DFT results

| Crystal | Space group | Theory | Hole mass along the a-axis [m0] |
|---|---|---|---|
| C15H18N2O | P1 | r2SCAN+rVV10 | 1.9 |